First-principles data

Calculations on ZrMn6GaPb5 (P-6m2) with DFT-PBEsol (remark: not the ground state) yield a total magnetic moment of 13.36 μB per formula unit. With DFT-PBE, we obtain for Zr2V4N3 (P-421m) a net moment per formula unit of 0.00 μB. With DFT-r2SCAN, we obtain for the sodium manganese zirconium oxide NaMnZrO4 (No. 74) a net moment of 0.00 μB/formula unit. With DFT-r2SCAN, we obtain for the potassium chromium oxide KCr4O8 (No. 87) a magnetic moment of 9.00 μB per formula unit. Calculations on ScRe4N3 (P-6m2) with DFT-r2SCAN (remark: the magnetic order is undecided) yield a net magnetic moment of 0.65 μB per formula unit. With DFT-r2SCAN, we obtain for the cobalt rhodium arsenide Co3RhAs4 (No. 6) a magnetic moment per formula unit of 1.37 μB. With DFT-r2SCAN, we obtain for intermetallic Fe5Pt4Au (No. 129) (remark: the magnetic order is undecided) a magnetic moment of 0.00 μB per formula unit. With LAK, we obtain for ZnMn6GeC2 (No. 123) (remark: another spin order may be lower) a total spin moment of 15.60 μB per formula unit. Calculations on the calcium molybdenum sulfide CaMoS4 (No. 12) with vdW-DF3-opt2 yield a magnetic moment per formula unit of 0.00 μB. With DFT-r2SCAN, we obtain for the calcium zinc silicide CaZnSi (No. 187) a total spin moment of 0.00 μB/formula unit. Calculations on the aluminum chromium vanadium oxide AlCrV2O6 (No. 146) with r2SCAN+U yield a total magnetic moment of 1.0 μB per formula unit. Calculations on Ni3Pt (R-3m) with DFT-PBEsol yield a net magnetic moment of 2.29 μB per formula unit. Calculations on Hf3Mn2Ir (P4/mmm) with GAM yield a net magnetisation per formula unit of 0.86 μ_B. With r2SCAN+rVV10, we obtain for the yttrium sulfide Y3S5 (No. 14) a net magnetic moment of 0.00 μB per formula unit. Calculations on Sr2MnRh3Ge4 (P-4m2) with DFT-r2SCAN yield a magnetic moment of 3.08 μB/formula unit. With DFT-r2SCAN, we obtain for intermetallic Na2Tl (No. 63) a net magnetisation per formula unit of 0.00 μ_B. With DFT-PBEsol, we obtain for intermetallic FeMn2Pt (No. 47) (remark: not the ground state; doubtful) a total magnetic moment of 1.95 μB per formula unit. Calculations on the cesium copper thallium fluoride Cs2CuTlF6 (No. 225) with DFT-HSE06 (remark: other calculations of this phase find no net moment) yield a total spin moment of 2.0 μB/formula unit. With DFT-r2SCAN, we obtain for the yttrium zirconium oxide Y2Zr5O13 (No. 2) a magnetic moment per formula unit of 0.00 μB. Calculations on MgSi2C2O (No. 160) with DFT-r2SCAN yield a total spin moment of 0.00 μB per formula unit. With DFT-r2SCAN, we obtain for Be2SiC2 (No. 185) a total magnetic moment per formula unit of 0.00 μB. Calculations on the uranium cobalt silicide UCo2Si2 (No. 129) with DFT-r2SCAN (remark: doubtful: the cell isn't fully relaxed; another spin order may be lower) yield a net magnetisation per formula unit of 1.65 μ_B. Calculations on KBSe3 (No. 9) with DFT-PBEsol yield a total magnetic moment per formula unit of 0.00 μB. Calculations on the sodium copper oxide Na2CuO2 (No. 12) with r2SCAN+U yield a net magnetic moment of 0.00 μB/formula unit. Calculations on intermetallic ScTiFeRe3 (No. 160) with DFT-PBEsol (remark: another spin order may be lower) yield a total magnetic moment of 2.25 μB per formula unit. Calculations on LiGe2VO6 (No. 15) with r2SCAN+U+rVV10 yield a total magnetic moment of 0.00 μB/formula unit. With DFT-r2SCAN, we obtain for Ni2TiTe2 (Pmma) (remark: the magnetic order is undecided) a magnetic moment per formula unit of 0.00 μB. With r2SCAN+rVV10, we obtain for intermetallic CsBa3 (No. 225) (remark: the magnetic order is undecided) a net magnetic moment of 0.00 μB per formula unit. With DFT-r2SCAN, we obtain for beta-In2S3 a magnetic moment of 0.00 μB/formula unit. With DFT-r2SCAN, we obtain for LuYO2Br2 (Pmma) a magnetic moment of 0.00 μB/formula unit. Calculations on the chromium osmium oxide Cr2OsO6 (No. 136) with r2SCAN+U yield a net magnetic moment of 0.00 μB/formula unit. With r2SCAN+U, we obtain for the copper manganese titanium oxide Cu2MnTiO6 (No. 1) a net magnetisation per formula unit of 5.0 μ_B.